Calculated properties

formula & symmetry & method & result \\
\hline
YHf$_{3}$Zr$_{2}$N$_{6}$ & C2/m, monoclinic & DFT (r2SCAN) & unscreened Drude plasma frequency ħω_p 5.18 eV; lowest of the three principal unscreened plasma energies 3.88 eV; lowest-energy plasmon 3.05 eV; width of the transparency window above the plasmon 0.00 eV; plasmonic quality factor −ε$_{1}$/ε$_{2}$ at 633 nm 2.7; solar absorptance at zero transmittance 22 % \\
Ba$_{2}$Ag$_{2}$In & P4/mbm, tetragonal & DFT (r2SCAN) & unscreened Drude plasma frequency ħω_p 3.61 eV; lowest-energy plasmon 7.74 eV; plasmonic quality factor −ε$_{1}$/ε$_{2}$ at 633 nm 0.58; solar absorptance at zero transmittance 41 %; T$_{lum}$ (film thickness 10 nm) 43 %; energy width ΔE of the hyperbolic window 0.00 eV \\
TbAl$_{3}$ & R$\bar{3}$m, rhombohedral & DFT (r2SCAN) & unscreened Drude plasma frequency ħω_p 3.90 eV; lowest of the three principal unscreened plasma energies 3.79 eV; lowest-energy plasmon 15.03 eV; solar absorptance at zero transmittance 38 %; T$_{lum}$ (film thickness 10 nm) 15 %; energy width ΔE of the hyperbolic window 0.00 eV \\
Sr$_{3}$Cu$_{3}$Zn$_{8}$ & Immm, orthorhombic & DFT (r2SCAN) & unscreened Drude plasma frequency ħω_p 4.63 eV; lowest of the three principal unscreened plasma energies 3.79 eV; lowest-energy plasmon 10.68 eV; plasmonic quality factor −ε$_{1}$/ε$_{2}$ at 633 nm 0.57; solar absorptance at zero transmittance 32 %; T$_{lum}$ (film thickness 10 nm) 30 % \\
TiCoIrPt & Pmmm, orthorhombic & DFT (r2SCAN) & unscreened Drude plasma frequency ħω_p 4.36 eV; lowest of the three principal unscreened plasma energies 3.35 eV; lowest-energy plasmon 12.48 eV; solar absorptance at zero transmittance 39 %; T$_{lum}$ (film thickness 10 nm) 10 %; energy width ΔE of the hyperbolic window 0.00 eV \\
Y$_{3}$SnN & Pm$\bar{3}$m, cubic & DFT (r2SCAN) & unscreened Drude plasma frequency ħω_p 4.18 eV; lowest-energy plasmon 0.79 eV; width of the transparency window above the plasmon 0.00 eV; plasmonic quality factor −ε$_{1}$/ε$_{2}$ at 633 nm 0.11; solar absorptance at zero transmittance 52 %; T$_{lum}$ (film thickness 10 nm) 53 % \\
SrMg$_{2}$Pd$_{2}$Sn$_{2}$ & R$\bar{3}$m, rhombohedral & DFT (r2SCAN) & unscreened Drude plasma frequency ħω_p 4.51 eV; lowest of the three principal unscreened plasma energies 2.19 eV; lowest-energy plasmon 12.50 eV; plasmonic quality factor −ε$_{1}$/ε$_{2}$ at 633 nm 0.97; solar absorptance at zero transmittance 39 %; T$_{lum}$ (film thickness 10 nm) 59 % \\
HfCuSi & Pnma, orthorhombic & DFT (r2SCAN) & unscreened Drude plasma frequency ħω_p 3.34 eV; lowest of the three principal unscreened plasma energies 2.99 eV; lowest-energy plasmon 18.65 eV; solar absorptance at zero transmittance 49 %; T$_{lum}$ (film thickness 10 nm) 23 %; energy width ΔE of the hyperbolic window 0.00 eV \\